DFT results

Formula  Symmetry  Functional  Remark  Result
GaIr4La2Si3  P-4m2  SevenNet-0 (machine-learned potential)  -  unit cell volume 181.6 Å³; number of formula units Z 1
K3NpF6  P21/c  r2SCAN+U  -  unit cell volume 392.8 Å³; number of atoms in the cell 20
Sm3Sc(HO2)(SeO4)4(OH)3·4H2O  P1  r2SCAN+rVV10  -  cell volume 484.2 Å³; number of atoms in the cell 45
CaCs2H4  I4/mmm  HSE06  -  volume of the unit cell 330.0 Å³; number of formula units Z 2
Ca2Ge3La3  P63/mcm  r2SCAN  -  volume of the unit cell 469.8 Å³; number of atoms in the cell 16
Li2CdSiSe2Te2  Fmm2  r2SCAN50  -  unit cell volume (Z = 4) 844.5 Å³; volume per atom 26.39 Å³
Pd  Fm-3m  WC  -  cell volume V 58.60 Å³; number of atoms in the cell 4
Cd3Mg2SSeTe3  C2221  PET-OMAD-S+D3(BJ) (machine-learned potential)  -  unit cell volume 1178 Å³; number of formula units Z 4; volume per atom 29.44 Å³
SiTe  C2  rVV10  -  cell volume (Z = 4) 250.3 Å³
As32B32Ni  P-43m  r2SCAN  -  unit-cell volume (Z = 1) 884.0 Å³
Mg8Mn3O11  R-3m  HSE06  -  cell volume V (hexagonal axes, 66 atoms) 640.9 Å³; volume per atom 9.710 Å³
Ne  Fm-3m  HSE06+D3  doubtful: two programs disagree under rVV10  volume of the conventional unit cell (4 atoms) 74.44 Å³
CaO6V3  P21/c  r2SCAN+U  -  cell volume (80 atoms) 862.4 Å³; volume per atom 10.78 Å³
Ba5Bi2OSe  P4/mmm  HSE06  -  conventional cell volume (Z = 1) 341.9 Å³
cubic NaTaO3  Pm-3m  AM05  -  volume of the unit cell (5 atoms) 61.64 Å³
CaNNi  P4/mmm  PBEsol  -  unit-cell volume 43.64 Å³; number of atoms in the cell 3